Computed values

## orthorhombic Fe2O3 (ferric oxide) in Pbca
r²SCAN+U results
total magnetic moment: 0.00 μB per formula unit

## tetragonal SnWO5 in P4/nmm
r²SCAN+rVV10 results
net moment: 0.00 μB/formula unit

## tetragonal FeCoPt2 in I4/mmm
DFT (LDA) results
net moment: 5.27 μB/formula unit

## FePd in P63/mmc
DFT (PBE) results
remark: another spin order may be lower
total magnetic moment: 3.24 μB per formula unit

## ScIn7O12 in R-3
DFT (r2SCAN) results
magnetic moment: 0.00 μB/formula unit

## tetragonal EuAgSn3 in I4mm
AM05+U+SOC results
remark: another spin order may be lower
magnetic moment per formula unit: 6.99 μB

## rhombohedral Fe2W3O12 in R-3
r²SCAN+U results
net magnetisation per formula unit: 0.00 μ_B

## V4S5Se2Te in P3m1
DFT (LDA) results
remark: another spin order may be lower
net magnetisation per formula unit: 2.76 μ_B

## tetragonal Ba2FeTaO6 (barium iron tantalate) in P4/mmm
LDA+U results
remark: not the ground state
total magnetic moment per formula unit: 4.97 μB

## orthorhombic NiAlSi in Cmce
DFT (r2SCAN) results
total spin moment per formula unit: 0.00 μB

## C15 titanium diberyllide
DFT (PBE) results
total magnetic moment per formula unit: 1.11 μB

## triclinic NbReO6 in P1
r²SCAN+U results
net magnetisation per formula unit: 0.00 μ_B

## trigonal La2HfO4 in P3m1
DFT (r2SCAN) results
remark: the magnetic order is undecided
total magnetic moment per formula unit: 0.50 μB

## rhombohedral Nb4W2CoNi in R-3m
DFT (LDA) results
remark: another spin order may be lower
total magnetic moment: 0.59 μB per formula unit

## triclinic BaAg2VSeS3 in P1
DFT (r2SCAN) results
magnetic moment: 1.03 μB per formula unit

## rhombohedral RbPrSe2 in R-3m
r²SCAN+rVV10 results
remark: 4f moments left out
total spin moment: 0.00 μB/formula unit

## tetragonal La2NiSb4 in P-4m2
DFT (r2SCAN) results
magnetic moment: 0.00 μB/formula unit

## monoclinic Cd2FeGaO5 in Cc
PBE+U results
magnetic moment: 0.00 μB/formula unit

## tetragonal Fe2Ni3Ag in P4/mmm
MS1 results
remark: another spin order may be lower
magnetic moment: 7.69 μB/formula unit

## NdBi2O4Br in P4/mmm
PW91 results
remark: other calculations of this phase find no net moment
total magnetic moment: 2.94 μB per formula unit

## tetragonal NiZnAl4 in P4/mcc
DFT (r2SCAN) results
magnetic moment per formula unit: 0.00 μB

## NbRh2Pd in R-3m
DFT (r2SCAN) results
net moment: 0.00 μB/formula unit

## rhombohedral Ag6PdF12 in R-3
DFT (r2SCAN) results
total magnetic moment: 2.00 μB/formula unit

## orthorhombic EuYbInS4 in Pnma
r²SCAN+rVV10 results
total magnetic moment: 6.00 μB per formula unit

## Ag2GaAlTe4 in I-4
r²SCAN+rVV10 results
total magnetic moment per formula unit: 0.00 μB

## orthorhombic Ru2MnSn in Cmcm
DFT (r2SCAN) results
total spin moment: 0.00 μB/formula unit

## ScIn3S6 in C2/c
r²SCAN+rVV10 results
total magnetic moment per formula unit: 0.00 μB

## layered α-lithium aluminate
DFT (r2SCAN) results
magnetic moment: 0.00 μB/formula unit

## orthorhombic Ba3SbAs in Pnma
r²SCAN+rVV10 results
magnetic moment: 0.00 μB/formula unit

## cubic CrFe2Al in F-43m
SCAN results
total magnetic moment: 7.08 μB per formula unit

## YNi4P2 in P42/mnm
DFT (r2SCAN) results
net magnetic moment: 0.00 μB/formula unit

## hexagonal ZrMn6Sn4Ge2 in P6/mmm
DFT (r2SCAN) results
total magnetic moment per formula unit: 0.00 μB